HSE06 + spin-orbit coupling predicts that electron transport in Au2Tl2P2Se6 in C2/m has a peak thermoelectric power factor per relaxation time at room temperature of 8.8 ×10¹⁰ W/(m K² s), a peak thermoelectric power factor per relaxation time at 600 K of 23 ×10¹⁰ W/(m K² s) and a peak thermoelectric power factor per relaxation time at 900 K of 36 ×10¹⁰ W/(m K² s). DFT (PBEsol) gives In3YLa2Se6 in C2/m (remark: doubtful) an electron band mass of 0.69 m₀. r2SCAN meta-GGA gives PdCu2O4 in P-1 (temp. 600 K) a percentage ratio of third-order to harmonic forces under classical thermal sampling of 23, a percentage contribution of four-phonon processes to the scattering of heat-carrying phonons of 11 and a percent of lattice heat conduction due to interband phonon tunneling of 5. r2SCANh gives Ti15ZrS32 in R-3m a net spin moment of 0.00 μ_B/atom. r2SCAN meta-GGA gives IrNiCaGe2 in I-4m2 an electric field gradient V_zz at Ca of -1.42 ×10²¹ V/m², an electric field gradient asymmetry η at the calcium nucleus of 0.00, a magnitude of C_Q(Ca) of 1.40 MHz, a max. NQR freq. (Ca) of 0.301 MHz, an electric field gradient V_zz at Ni of -2.53 ×10²¹ V/m² and an electric field gradient asymmetry η at the nickel nucleus of 0.00. r2SCAN + spin-orbit coupling gives holes in Bi6GeSe10 in R-3m (remark: The undoped crystal's own electrons and holes change the coefficient by 10 μV/K or more up to 10¹⁸ per cm³ at 300 K, up to 10¹⁹ at 600 K and up to 10²⁰ at 900 K, and the second set's often at heavier doping and lower temperature too. Those values, of which some even have their sign reversed, hang on the gap, and on giving electrons and holes the same relaxation time. r2SCAN usually makes a gap too narrow. HSE06 gives these bands a gap of 0.18 eV) a thermopower at 600 K for a doping level of 1e+19 cm⁻³ of 141 uV/K, a thermopower at 600 K for a doping level of 1e+20 cm⁻³ of 215 uV/K and a thermopower at 600 K for a doping level of 1e+21 cm⁻³ of 90 uV/K. r2SCAN meta-GGA gives CdSiAsP in Cc a maximum thickness-shear-mode (TSM) coupling coefficient k² of 0.5 %, a maximum effective transverse piezoelectric coefficient e_31,f of 0.18 C/m² and a maximum harvesting FOM (e_31,f)²/(ε_0ε_r) of 0.3 GPa. r2SCAN with HSE06 band edges predicts that Cl on the O site (ClO) in scandium aluminate perovskite (Wyckoff position 4c at (0.46, 0.25, 0.62), growth conditions giving the defect its lowest formation energy) (remark: further charges may be stable) has a formation energy (E_F = E_g/2) of 2.50 eV. HSE06 + spin-orbit coupling predicts that p-type transport in alpha-Bi2O5Se has a thermopower at 600 K for a doping level of 1e+18 cm⁻³ of 677 uV/K, a thermopower at 600 K for a doping level of 1e+19 cm⁻³ of 479 uV/K, a thermopower at 600 K for a doping level of 1e+20 cm⁻³ of 281 uV/K and a thermopower at 600 K for a doping level of 1e+21 cm⁻³ of 92 uV/K. r2SCAN meta-GGA gives Ca2Zn4Al3 in Cmce a Zn 3d PDOS per atom integrated over occupied states of 10, a zinc 3d band centre (filled states only, Fermi level at zero) of -7.58 eV, an Al 3p PDOS per atom integrated over occupied states of 3.2 and an aluminum 3p band centre (filled states only, Fermi level at zero) of -2.83 eV. r2SCAN with HSE06's shift gives amorphous Sb28Ga10Te62 (remark: a learned potential made the glass) a refractive index at a wavelength of 1550 nm of 4.601. r2SCAN meta-GGA predicts that D024 Pt3Zr has a bulk resistivity times mean free path along the axis where the product is largest of 82.2 ×10⁻¹⁶ Ω m².